Simulation summary

[r²SCAN+U shifted to the HSE06 gap] cubic Ra2NiPuO6 (space group No. 225): optical absorption coefficient for vertical transitions at a wavelength of 589 nm = 0.00 per μm, theoretical maximum power conversion efficiency of a 0.5 μm thick solar cell from direct absorption = 7.8 %
[r²SCAN shifted to the HSE06 gap] orthorhombic copper(II) cyanamide (space group No. 63): optical absorption coefficient for vertical transitions at a wavelength of 589 nm = 0.00 per μm, theoretical maximum power conversion efficiency of a 0.5 μm thick solar cell from direct absorption = 14.0 %